At the r2SCAN level, La2Pt4In5 in Fmmm shows an energy above the ground-state hull of 141 meV per atom, an atomisation energy per atom of 4.63 eV/atom, a density of states at the Fermi level of 0.34 per eV per atom, a band value of the electronic specific heat coefficient of 8.8 mJ/(mol K²), a density of 10.79 g/cc and a heat of formation with spin-orbit effects included of -0.735 eV/atom.

At the r2SCAN+U level, V4GaCu3O14 in P1 shows an energy above the ground-state hull of 3 meV per atom, a density of states at the Fermi level of 0.20 per eV per atom, a band value of the electronic specific heat coefficient of 10.3 mJ/(mol K²) and a density of 3.98 g/cc.

At the r2SCAN level, BiHoLi3Sb in P3m1 (remark: 4f levels left out) shows an energy above the ground-state hull of 1 meV per atom, a density of states at the Fermi level of 0.014 per eV per atom, a band value of the electronic specific heat coefficient of 0.18 mJ/(mol K²), a density of 6.58 g/cc and a heat of formation with spin-orbit effects included of -0.863 eV/atom.

At the r2SCAN level, Sc2RhCuGa4 in Amm2 shows an energy above the ground-state hull of 1 meV per atom, an atomisation energy per atom of 4.28 eV/atom, a density of states at the Fermi level of 0.38 per eV per atom, a band value of the electronic specific heat coefficient of 7.12 mJ/(mol K²) and a density of 6.87 g/cc.

At the r2SCAN level, RuTiHf2 in P4/mmm shows an energy above the ground-state hull of 57 meV per atom, an atomisation energy per atom of 6.31 eV/atom, a density of states at the Fermi level of 0.94 per eV per atom, a band value of the electronic specific heat coefficient of 8.88 mJ/(mol K²), a density of 11.39 g/cc and a heat of formation with spin-orbit effects included of -0.393 eV/atom.

At the r2SCAN+U level, PtNiO4 in Cmmm shows an energy above the ground-state hull of 40 meV per atom, a density of states at the Fermi level of 0.05 per eV per atom, a band value of the electronic specific heat coefficient of 0.78 mJ/(mol K²), a density of 8.43 g/cc and a heat of formation with spin-orbit effects included of -0.757 eV/atom.

According to r2SCAN, CrTa7 in R-3m has an energy above the ground-state hull of 66 meV per atom, an atomisation energy per atom of 7.34 eV/atom, a density of states at the Fermi level of 1.02 per eV per atom, a band value of the electronic specific heat coefficient of 19.28 mJ/(mol K²), a density of 15.62 g/cc and a heat of formation with spin-orbit effects included of 0.055 eV/atom.

According to r2SCAN, PdRh3V2 in Cmmm has an energy above the ground-state hull of 36 meV per atom, an atomisation energy per atom of 5.33 eV/atom, a density of states at the Fermi level of 0.68 per eV per atom, a band value of the electronic specific heat coefficient of 9.60 mJ/(mol K²) and a density of 10.45 g/cc.

At the r2SCAN+U level, Co3CuCa2Sr2O12 in Pm shows an energy above the ground-state hull of 118 meV per atom, a density of states at the Fermi level of 0.21 per eV per atom, a band value of the electronic specific heat coefficient of 10.0 mJ/(mol K²) and a density of 5.24 g/cc.

At the r2SCAN level, VTlAsO6 in C2 shows an energy above the ground-state hull of 83 meV per atom, an atomisation energy per atom of 4.58 eV/atom, a density of states at the Fermi level of 0.02 per eV per atom, a band value of the electronic specific heat coefficient of 0.45 mJ/(mol K²), a density of 6.96 g/cc and a heat of formation with spin-orbit effects included of -1.603 eV/atom.

At the r2SCAN level, Al9Pd2Mg in I41/amd shows an energy above the ground-state hull of 85 meV per atom, an atomisation energy per atom of 3.79 eV/atom, a density of states at the Fermi level of 0.25 per eV per atom, a band value of the electronic specific heat coefficient of 7.2 mJ/(mol K²) and a density of 3.96 g/cc.

At the r2SCAN+rVV10 level, Zr2BCl2 in R-3m shows an energy above the ground-state hull of 0.0 meV per atom, an atomisation energy per atom of 5.84 eV/atom, a density of states at the Fermi level of 0.23 per eV per atom, a band value of the electronic specific heat coefficient of 2.65 mJ/(mol K²) and a density of 4.57 g/cc.

According to r2SCAN, Au5Pd4 in Immm has an energy above the ground-state hull of 22 meV per atom, an atomisation energy per atom of 3.81 eV/atom, a density of states at the Fermi level of 0.43 per eV per atom, a band value of the electronic specific heat coefficient of 9.18 mJ/(mol K²), a density of 15.94 g/cc and a heat of formation with spin-orbit effects included of -0.096 eV/atom.

At the r2SCAN level, Ti3VC4 in Cmmm shows an energy above the ground-state hull of 14 meV per atom, an atomisation energy per atom of 7.02 eV/atom, a density of states at the Fermi level of 0.29 per eV per atom, a band value of the electronic specific heat coefficient of 5.44 mJ/(mol K²) and a density of 5.14 g/cc.

At the r2SCAN level, Mn6ZrSi6 in P6/mmm shows an energy above the ground-state hull of 3 meV per atom, an atomisation energy per atom of 4.52 eV/atom, a density of states at the Fermi level of 0.23 per eV per atom, a band value of the electronic specific heat coefficient of 7.0 mJ/(mol K²) and a density of 5.80 g/cc.

According to r2SCAN, Mg3CrAu12 in P4/mmm has an energy above the ground-state hull of 27 meV per atom, an atomisation energy per atom of 3.41 eV/atom, a density of states at the Fermi level of 0.31 per eV per atom, a band value of the electronic specific heat coefficient of 11.8 mJ/(mol K²), a density of 14.98 g/cc and a heat of formation with spin-orbit effects included of -0.314 eV/atom.